Calculated properties

[r²SCAN+D3(BJ)] Sc₃SbSe₂Te₄ (R3m): cell volume V (hexagonal axes) = 860.8 Å³, number of atoms in the cell = 30
[r²SCAN+D4] Ti2Ga (P63/mmc): cell volume V = 95.94 Å³, number of formula units Z = 2, volume per atom = 15.99 Å³
[PET-OMAD-S (machine-learned potential)] Al₂GaPSb₂ (Cm): cell volume V = 307.8 Å³, number of formula units Z = 2
[rev-vdW-DF2] Tl2IBr (Fm-3m): cell volume V = 549.4 Å³, number of atoms in the cell = 16
[rev-vdW-DF2] Mo₃WS₈ (P6̄m2): cell volume V = 214.6 Å³, number of atoms in the cell = 12
[HISS] Al₂Cu (P2₁/m): cell volume V (6 atoms) = 86.92 Å³
[DFT (LDA)] Ni6GeP2 (P-62c): cell volume V (Z = 2) = 193.5 Å³
[PET-OMat-S (machine-learned potential)] LiB (P6₃/mmc): cell volume V (Z = 2) = 43.47 Å³